DFT results

Ca₃NiTiO₆ (R-3c) by r²SCAN+U => heat capacity Cv at 50 K 28 J/(mol K), heat capacity Cv at 100 K 95 J/(mol K), heat capacity Cv at 200 K 182 J/(mol K), heat capacity Cv at 298 K 222 J/(mol K), heat capacity Cv at 600 K 258 J/(mol K), heat capacity Cv at 1000 K 268 J/(mol K)
Y2Ir2O7 (Fd-3m) by r2SCAN meta-GGA => heat capacity Cv at 50 K 30 J/(mol K), heat capacity Cv at 100 K 85 J/(mol K), heat capacity Cv at 200 K 165 J/(mol K), heat capacity Cv at 298 K 209 J/(mol K), heat capacity Cv at 600 K 254 J/(mol K), heat capacity Cv at 1000 K 267 J/(mol K)
SrZnV2O7 (P21/c) by r2SCAN meta-GGA => heat capacity Cv at 50 K 40 J/(mol K), heat capacity Cv at 100 K 100 J/(mol K), heat capacity Cv at 200 K 169 J/(mol K), heat capacity Cv at 298 K 205 J/(mol K), heat capacity Cv at 600 K 250 J/(mol K), heat capacity Cv at 1000 K 265 J/(mol K)
Ag₂MnSnS₄ (I-42m) by r2SCAN meta-GGA => heat capacity Cv at 50 K 72.0 J/(mol K), heat capacity Cv at 100 K 121.6 J/(mol K), heat capacity Cv at 200 K 169.6 J/(mol K), heat capacity Cv at 298 K 184.8 J/(mol K), heat capacity Cv at 600 K 196.0 J/(mol K), heat capacity Cv at 1000 K 198.4 J/(mol K)
Mg₄NF₅ (C2/m) by r2SCAN meta-GGA => heat capacity Cv at 50 K 19 J/(mol K), heat capacity Cv at 100 K 74 J/(mol K), heat capacity Cv at 200 K 160 J/(mol K), heat capacity Cv at 298 K 199 J/(mol K), heat capacity Cv at 600 K 235 J/(mol K), heat capacity Cv at 1000 K 244 J/(mol K)
TlLu(CO3)2 (C2/c) by r2SCAN meta-GGA => heat capacity Cv at 50 K 57 J/(mol K), heat capacity Cv at 100 K 100 J/(mol K), heat capacity Cv at 200 K 139 J/(mol K), heat capacity Cv at 298 K 163 J/(mol K), heat capacity Cv at 600 K 208 J/(mol K), heat capacity Cv at 1000 K 231 J/(mol K)
Co₅Al₄Si (P4/mmm) by r2SCAN meta-GGA => heat capacity Cv at 50 K 17 J/(mol K), heat capacity Cv at 100 K 85 J/(mol K), heat capacity Cv at 200 K 179 J/(mol K), heat capacity Cv at 298 K 213 J/(mol K), heat capacity Cv at 600 K 240 J/(mol K), heat capacity Cv at 1000 K 246 J/(mol K)
GaS (gallium(II) sulfide) (C2/m) by r²SCAN+rVV10 => heat capacity Cv at 50 K 11.0 J/(mol K), heat capacity Cv at 100 K 24.6 J/(mol K), heat capacity Cv at 200 K 39.8 J/(mol K), heat capacity Cv at 298 K 44.8 J/(mol K), heat capacity Cv at 600 K 48.6 J/(mol K), heat capacity Cv at 1000 K 49.4 J/(mol K); vs experiment: GaS (P63/mmc): heat capacity = 10.998 cal/(mol K) (298 K)
ZrMo₂O₈ (zirconium molybdate) (Pmn2₁) by r2SCAN meta-GGA => heat capacity Cv at 50 K 48 J/(mol K), heat capacity Cv at 100 K 103 J/(mol K), heat capacity Cv at 200 K 169 J/(mol K), heat capacity Cv at 298 K 204 J/(mol K), heat capacity Cv at 600 K 249 J/(mol K), heat capacity Cv at 1000 K 264 J/(mol K); vs experiment: ZrMo2O8 (cubic, Pa-3): heat capacity = 210.06 J/(mol K) (298.15 K)
ThSe₂ (thorium diselenide) (Pnma) by r²SCAN+rVV10 => heat capacity Cv at 50 K 31.5 J/(mol K), heat capacity Cv at 100 K 56.7 J/(mol K), heat capacity Cv at 200 K 69.3 J/(mol K), heat capacity Cv at 298 K 72.3 J/(mol K), heat capacity Cv at 600 K 74.1 J/(mol K), heat capacity Cv at 1000 K 74.7 J/(mol K)
BaLaCuO₄ (I4mm) by r2SCAN meta-GGA => heat capacity Cv at 50 K 30.1 J/(mol K), heat capacity Cv at 100 K 74.9 J/(mol K), heat capacity Cv at 200 K 128.1 J/(mol K), heat capacity Cv at 298 K 149.1 J/(mol K), heat capacity Cv at 600 K 167.3 J/(mol K), heat capacity Cv at 1000 K 172.2 J/(mol K)
Ti₄Ni₂O (Fd-3m) by r2SCAN meta-GGA => heat capacity Cv at 50 K 21.0 J/(mol K), heat capacity Cv at 100 K 76.3 J/(mol K), heat capacity Cv at 200 K 133.0 J/(mol K), heat capacity Cv at 298 K 153.3 J/(mol K), heat capacity Cv at 600 K 168.7 J/(mol K), heat capacity Cv at 1000 K 172.2 J/(mol K)